{"compound": "CuO", "space_group": "C2/c, No. 15", "method": "r2SCAN+U", "mass density [g/cm^3]": 6.65, "energy relative to the most stable decomposition products [meV/atom]": 46, "measured": "CuO (tenorite, C2/c): density 6.4 g/cm³"}
{"compound": "BiAlSe2F4", "space_group": "P1, No. 1", "method": "r2SCAN+rVV10", "mass density [g/cm^3]": 5.32, "energy relative to the most stable decomposition products [meV/atom]": 51, "cohesive energy per atom [eV per atom]": 4.34}